Task: estimate the AMSET in r2SCAN with spin-orbit coupling result for Ge2O6Sn (No. 162) (temperature: 300, carriers: electrons, doping: 19).
Answer: mobility of electrons at 300 K by AMSET 339 cm²/(V s), Seebeck coefficient with 10¹⁹ electrons per cm³ at 300 K by AMSET -105 μV/K and peak power factor with electrons at 300 K by AMSET 3.6 μW/(cm K²)